Computed values

At the r²SCAN+rVV10 level, UBr2Cl2 (C2/m, No. 12) shows an isochoric heat capacity (50 K) of 57.5 J/(mol K), an isochoric heat capacity (100 K) of 91.5 J/(mol K), an isochoric heat capacity (200 K) of 113.5 J/(mol K), an isochoric heat capacity (298 K) of 119.5 J/(mol K), an isochoric heat capacity (600 K) of 123.5 J/(mol K) and an isochoric heat capacity (1000 K) of 124.0 J/(mol K).
At the r2SCAN meta-GGA level, CaCO3 (P321, No. 150) shows an isochoric heat capacity (50 K) of 16.5 J/(mol K), an isochoric heat capacity (100 K) of 40.0 J/(mol K), an isochoric heat capacity (200 K) of 65.0 J/(mol K), an isochoric heat capacity (298 K) of 79.5 J/(mol K), an isochoric heat capacity (600 K) of 103.5 J/(mol K) and an isochoric heat capacity (1000 K) of 115.0 J/(mol K). When CaCO3 (R-3c) is measured, the heat capacity is 81.88 J/(mol K) (298 K).
At the r2SCAN meta-GGA level, tetragonal CsN3 shows an isochoric heat capacity (50 K) of 38.8 J/(mol K), an isochoric heat capacity (100 K) of 56.8 J/(mol K), an isochoric heat capacity (200 K) of 67.2 J/(mol K), an isochoric heat capacity (298 K) of 73.2 J/(mol K), an isochoric heat capacity (600 K) of 84.8 J/(mol K) and an isochoric heat capacity (1000 K) of 92.0 J/(mol K).
At the r²SCAN+rVV10 level, Ca5GeBr12 (C2/m, No. 12) shows an isochoric heat capacity (50 K) of 211 J/(mol K), an isochoric heat capacity (100 K) of 344 J/(mol K), an isochoric heat capacity (200 K) of 416 J/(mol K), an isochoric heat capacity (298 K) of 434 J/(mol K), an isochoric heat capacity (600 K) of 445 J/(mol K) and an isochoric heat capacity (1000 K) of 448 J/(mol K).
According to r²SCAN+rVV10, tetragonal BiOI (P4/nmm) has an isochoric heat capacity (50 K) of 32.1 J/(mol K), an isochoric heat capacity (100 K) of 48.3 J/(mol K), an isochoric heat capacity (200 K) of 63.0 J/(mol K), an isochoric heat capacity (298 K) of 68.7 J/(mol K), an isochoric heat capacity (600 K) of 73.2 J/(mol K) and an isochoric heat capacity (1000 K) of 74.1 J/(mol K).
At the r²SCAN+U+rVV10 level, TlMo2O2Cl7 (Pmmn, No. 59) shows an isochoric heat capacity (50 K) of 103 J/(mol K), an isochoric heat capacity (100 K) of 178 J/(mol K), an isochoric heat capacity (200 K) of 244 J/(mol K), an isochoric heat capacity (298 K) of 265 J/(mol K), an isochoric heat capacity (600 K) of 288 J/(mol K) and an isochoric heat capacity (1000 K) of 295 J/(mol K).
At the r²SCAN+U level, Mg2SnVO6 (P1) shows an isochoric heat capacity (50 K) of 13 J/(mol K), an isochoric heat capacity (100 K) of 55 J/(mol K), an isochoric heat capacity (200 K) of 139 J/(mol K), an isochoric heat capacity (298 K) of 184 J/(mol K), an isochoric heat capacity (600 K) of 230 J/(mol K) and an isochoric heat capacity (1000 K) of 242 J/(mol K).
According to r²SCAN+rVV10, HfNI (R-3m, No. 166) has an isochoric heat capacity (50 K) of 20.4 J/(mol K), an isochoric heat capacity (100 K) of 39.0 J/(mol K), an isochoric heat capacity (200 K) of 54.9 J/(mol K), an isochoric heat capacity (298 K) of 63.0 J/(mol K), an isochoric heat capacity (600 K) of 71.1 J/(mol K) and an isochoric heat capacity (1000 K) of 73.5 J/(mol K).
According to r2SCAN meta-GGA, Ti3InO (titanium indium oxide) (Cmcm, No. 63) has an isochoric heat capacity (50 K) of 18.5 J/(mol K), an isochoric heat capacity (100 K) of 55.5 J/(mol K), an isochoric heat capacity (200 K) of 94.0 J/(mol K), an isochoric heat capacity (298 K) of 108.0 J/(mol K), an isochoric heat capacity (600 K) of 120.0 J/(mol K) and an isochoric heat capacity (1000 K) of 123.0 J/(mol K).
At the r2SCAN meta-GGA level, Pd3TlH (palladium thallium hydride) (Pm-3m, No. 221) shows an isochoric heat capacity (50 K) of 47.5 J/(mol K), an isochoric heat capacity (100 K) of 82.0 J/(mol K), an isochoric heat capacity (200 K) of 106.5 J/(mol K), an isochoric heat capacity (298 K) of 115.0 J/(mol K), an isochoric heat capacity (600 K) of 122.0 J/(mol K) and an isochoric heat capacity (1000 K) of 123.5 J/(mol K).
At the r2SCAN meta-GGA level, intermetallic UCoGa5 (P4/mmm, No. 123) shows an isochoric heat capacity (50 K) of 53.9 J/(mol K), an isochoric heat capacity (100 K) of 116.9 J/(mol K), an isochoric heat capacity (200 K) of 156.1 J/(mol K), an isochoric heat capacity (298 K) of 165.9 J/(mol K), an isochoric heat capacity (600 K) of 172.2 J/(mol K) and an isochoric heat capacity (1000 K) of 173.6 J/(mol K).
According to r²SCAN+rVV10, NaClO2·3H2O (P-1, No. 2) has an isochoric heat capacity (50 K) of 43 J/(mol K), an isochoric heat capacity (100 K) of 92 J/(mol K), an isochoric heat capacity (200 K) of 147 J/(mol K), an isochoric heat capacity (298 K) of 182 J/(mol K), an isochoric heat capacity (600 K) of 234 J/(mol K) and an isochoric heat capacity (1000 K) of 264 J/(mol K).